DFT results

[PET-MAD-S 1.6+D3(BJ) (machine-learned potential)] In4Se3S [Pmn21]: conventional cell volume = 458.4 Å³, number of atoms in the cell = 16, volume per atom = 28.65 Å³
[r²SCAN] zinc-blende GeC [F-43m]: conventional cell volume = 95.28 Å³, number of formula units Z = 4
[LDA] Ag₂Se₃ [R3̄m, no. 166]: conventional cell volume (hexagonal axes) = 295.1 Å³, number of formula units Z = 3
[MACE-MPA-0 (machine-learned potential)] Pd₄W [I4/m, no. 87]: conventional cell volume (10 atoms) = 152.5 Å³
[r²SCAN] Ca3MgTiN4 [Pnna]: conventional cell volume (36 atoms) = 535.0 Å³
[r²SCAN] Zr₂ScTe₄ [C2/m, no. 12]: conventional cell volume (Z = 2) = 391.6 Å³
[r²SCAN] Zn₂CdS₃ [P6₃mc, no. 186]: conventional cell volume (Z = 2) = 256.9 Å³
[r²SCAN] SnCu₄Hf [F4̄3m, no. 216]: conventional cell volume = 349.9 Å³, number of formula units Z = 4
[r²SCAN] AlFeZr [Cmcm, no. 63]: conventional cell volume (24 atoms) = 389.0 Å³, volume per atom = 16.21 Å³
[vdW-DF-cx] Dy₂Ba₃P₄S₁₆ [Pbcn, no. 60]: conventional cell volume (Z = 4) = 2413 Å³
[MACE-MPA-0+D3(BJ) (machine-learned potential)] SnHf₂GeO₈ [I4̄m2, no. 119]: conventional cell volume = 300.3 Å³, number of formula units Z = 2
[r²SCAN] Ta₃Pb₄NaO₁₂ [Im3̄m, no. 229]: conventional cell volume = 543.0 Å³, number of formula units Z = 2
[r²SCAN] BaFeTeO6 [P312]: conventional cell volume = 130.3 Å³, number of atoms in the cell = 9
[MEAM (force field)] Cu₆Ni [C2/m, no. 12]: conventional cell volume (14 atoms) = 163.3 Å³
[r2SCAN+U+rVV10] MnLaBaO₄ [P4/nmm, no. 129]: conventional cell volume (Z = 2) = 201.0 Å³
[rev-vdW-DF2] VCoN₂Cl₂ [P6̄m2, no. 187]: conventional cell volume (6 atoms) = 90.98 Å³, volume per atom = 15.16 Å³